{"compound": "LaLuTe3", "space_group": "#11", "method": "r²SCAN+rVV10", "volume of the unit cell [Å³]": 666.0, "number of formula units Z": 4}
{"compound": "NbTe2 (niobium(IV) telluride)", "space_group": "#160", "method": "r²SCAN+rVV10", "volume of the unit cell (hexagonal axes, 9 atoms) [Å³]": 244.5}